Values from experiment

Cd2Re2O7 (pyrochlore) | experimental | Sommerfeld coefficient 25 mJ/(mol K²)
Li2Pt1.5Pd1.5B (polycrystal) | experimental | Sommerfeld coefficient 9.7 mJ/(mol K²)
CaRuO3 (fit between 3 and 10 K) | experimental | Sommerfeld coefficient 84 mJ/(mol K²)
K (from low-temperature heat capacity fit) | experimental | Sommerfeld coefficient 2.1 mJ/(mol K²)
Co (P63/mmc, hcp) | experimental | Sommerfeld coefficient 4.5 mJ/(mol K²)
Pt (data below 1 K) | experimental | Sommerfeld coefficient 6.9 mJ/(mol K²)
URu2Si2 (extrapolated C/T from above the 17.5 K ordering transition) | experimental | Sommerfeld coefficient 112 mJ/(mol K²)
LaRu2 (polycrystal) | experimental | Sommerfeld coefficient 51 mJ/(mol K²)